First-principles data

Within r²SCAN, rhombohedral TiVN2 [R-3m] (-2.4% uniaxial strain along [11-20]) is found to have a cell volume per atom of 9.0 Å³/atom.
Within r²SCAN, orthorhombic Ca2Rh3As4 [Fmmm] is found to have an enthalpy of formation of -0.78 eV per atom.
Within r²SCAN, hexagonal Y2ScGa6 [P6/mmm] is found to have a R(450 nm) of 45 %, a R(550 nm) of 48 %, a R(633 nm) of 49 % and a R(650 nm) of 50 %.
tetragonal CaSc2Rh3 [P4/mmm] was studied in r²SCAN, where its mean atoms-in-molecules (AIM) charge on Ca equals 1.26 e, its mean atoms-in-molecules (AIM) charge on Sc equals 1.57 e and its mean atoms-in-molecules (AIM) charge on Rh equals -1.46 e.
Within HSE06, holes trapped by the film itself in O-La-Al glass (20 at.% La and 20 at.% Al, balance O) (remark: this method failed its lab check; a learned potential made the glass) is found to have a CTL standard deviation across sites, (+2/+1), relative to E_VBM of 0.11 eV, a CTL standard deviation across sites, (+1/0), relative to E_VBM of 0.12 eV and a CTL standard deviation across sites, (+2/0), relative to E_VBM of 0.10 eV.
Within r²SCAN, hexagonal Ca3AuIn3Si2 [P-62m] is found to have a Ca 3d partial density of states at the Fermi level per eV per Ca atom of 0.085, an Au 5d partial density of states at the Fermi level per eV per Au atom of 0.069, an In 5s partial density of states at the Fermi level per eV per In atom of 0.087, an In 5p partial density of states at the Fermi level per eV per In atom of 0.12 and a Si 3p partial density of states at the Fermi level per eV per Si atom of 0.13.
Within HSE06, triclinic CdAl2Te3Se [P1] is found to have a calculated smallest direct band-gap energy E_g,dir of 2.57 eV, a bandgap calculated with spin–orbit coupling (SOC) of 2.34 eV and a calculated minimum direct band gap with spin-orbit coupling of 2.34 eV.
tetragonal HfAu [P4/nmm] was studied in PBE+D3, where its enthalpy of formation equals -0.56 eV per atom.
Within r²SCAN, orthorhombic BeCu2GeS4 [Fmm2] is found to have an E_onset (α = 10 μm⁻¹) of 2.135 eV, an optical reflectivity at a wavelength of 589 nm of 25.93 %, an index of refraction at 589 nm of 3.002, an optical extinction coefficient at a wavelength of 589 nm of 0.442, an index of refraction at 193 nm of 2.353 and an optical extinction coefficient at a wavelength of 193 nm of 1.613.
Pd(111) in contact with MgWO4(010) (wolframite type) was studied in r2SCAN+rVV10 (remark: this method failed a lab check: a work of adhesion's change between two substrates), where its ideal work of separation equals 0.86 J m⁻², its effective work of adhesion min(W_sep, 2γ_metal) equals 0.86 J m⁻² and its angle of contact equals 123 degrees.
P42/mnm TaO2(100) on Pm-3m CsPbCl3(110) was studied in r2SCAN+rVV10 with HSE06 band edges (remark: this method failed a lab check: a barrier's change between two metals on one substrate), where its hole Schottky barrier equals 1.65 eV.
Cu5O4 [C2/m] was studied in r2SCAN+U, where its shear modulus G equals 46 GPa and its Young's modulus equals 123 GPa.
Within r²SCAN, SrBr2 [Pbca] is found to have an energy separation to the next conduction band at the CBM of 0.67 eV, a minimum VB1–VB2 splitting over states near the VBM of 0.00 eV, a lowest hole effective mass in any crystal direction of 5.21 m_e, a hole effective mass in the heaviest direction of 19.08 m_e, a depth of the highest opposite-spin valence state below the valence band maximum of 0.00 eV and an energy separation between the highest and second-highest valence bands at the VBM k-point of 0.03 eV.
LaLuB4C4 [P4/m] was studied in r²SCAN, where its volumetric mass density equals 6.273 g cm⁻³, its mean NN distance equals 1.769 angstrom, its lattice constant a equals 5.363 angstrom, its c lattice constant equals 3.729 angstrom, its mean bond length at the Lu site for 16-fold coordination equals 2.753 angstrom and its mean bond length at the La site for 16-fold coordination equals 2.783 angstrom.
Within r2SCAN+U, a neutral O vacancy in ZnMnSi2O6 [C2/c] (O-rich) is found to have an energy of formation of 5.43 eV.
Within r²SCAN, orthorhombic YFeAl2 [Cmcm] is found to have a R(450 nm) of 53 %, a R(550 nm) of 53 %, a R(633 nm) of 54 % and a R(650 nm) of 54 %.